| formula | space group | method | magnetic moment [μB per formula unit] |
|---|---|---|---|
| K2NaUSe4 | No. 10 | r2SCAN+rVV10 | 0.00 |
| KLiO2 | No. 67 | r²SCAN | 0.00 |